Simulation summary

compound & symmetry & theory & remark & result \\
\hline
RuCoBa2O6 & P6_3mc & r2SCAN+U & - & cell volume 264.0 Å³; number of atoms in the cell 20 \\
Fe3CrS4 & P-43m & DFT (r2SCAN) & doubtful & cell volume (8 atoms) 157.5 Å³; volume per atom 19.69 Å³ \\
ZrInBa2Te5 & Cmc2_1 & r2SCAN+rVV10 & - & cell volume 1265 Å³; number of formula units Z 4 \\
Pt2Cm5O12 & C2/m & DFT (r2SCAN) & - & cell volume 538.5 Å³; number of atoms in the cell 38; volume per atom 14.17 Å³ \\
Ag2CaTe2 & P-3m1 & r2SCAN+rVV10 & - & cell volume 135.2 Å³; number of atoms in the cell 5 \\
Zr3PbO4F6 & Fm-3m & DFT-PBEsol & - & cell volume 1296 Å³; number of formula units Z 8 \\
beta-GaSe & P63/mmc & HSE06+D3 & - & cell volume (8 atoms) 200.3 Å³ \\
Li2MnF6 & P-3m1 & r2SCAN+U & - & cell volume 271.4 Å³; number of formula units Z 3 \\
TiHfSO & P3m1 & SCAN & - & cell volume 52.64 Å³; number of atoms in the cell 4 \\
arsenic(II) sulfide & C2/c & r2SCAN+rVV10 & - & cell volume 801.9 Å³; number of atoms in the cell 32 \\
LiRb2BP2 & C2/m & r2SCAN+rVV10 & - & cell volume (24 atoms) 630.5 Å³; volume per atom 26.27 Å³ \\
PtSn2Cs2S4 & Fmmm & DFT (r2SCAN) & - & cell volume (Z = 4) 1198 Å³ \\
Ti2CaO5 & Pmmn & DFT-PBE & - & cell volume (16 atoms) 213.2 Å³; volume per atom 13.33 Å³ \\
CdMgGe2P4 & I-4 & DFT (r2SCAN) & - & cell volume (16 atoms) 355.8 Å³ \\
Zn2Cu & Cmcm & DFT (r2SCAN) & - & cell volume (12 atoms) 154.8 Å³ \\
Cd3ZnTe4 & R3m & hybrid DFT (HSE06) & - & cell volume (hexagonal axes) 809.6 Å³; number of formula units Z 3 \\
SnCdNaRbS4 & I-4 & revPBE0+SOC & - & cell volume 464.9 Å³; number of formula units Z 2; volume per atom 29.06 Å³ \\
GaIn3P3As & Pmm2 & PET-MAD-S 1.6 (machine-learned potential) & - & cell volume 198.9 Å³; number of formula units Z 1 \\
Ti3S2Br6 & P-3m1 & r2SCAN+rVV10 & - & cell volume (11 atoms) 269.3 Å³ \\
V3BN & Cmcm & DFT (r2SCAN) & - & cell volume (Z = 4) 197.0 Å³ \\
LaCa2KF8 & I4/mmm & DFT (r2SCAN) & - & cell volume (24 atoms) 361.7 Å³ \\
Rb4OBr2 & I4/mmm & DFT-PBEsol & - & cell volume 498.2 Å³; number of atoms in the cell 14 \\
Zr2CSn & R-3m & optB86b-vdW & - & cell volume (hexagonal axes, 12 atoms) 216.3 Å³; volume per atom 18.03 Å³ \\
MgTiO3 & I4/mcm & rigid-ion Morse (force field) & - & cell volume (Z = 4) 211.9 Å³ \\